First-principles data

Q: What does PySCF (B3LYP, small basis) give for HF with trifluoroacetic acid, 280 °C, 15000 Pa (remark: the pressure is the additive's, beside 1,000 Pa of HF)?
A: The helper's saddle energy on nitride is -0.44 eV, the helper's share of the nitride's rate is 0.76, the helper's saddle energy on oxide is 0.11 eV and the log10 of the selectivity for nitride is 2.24.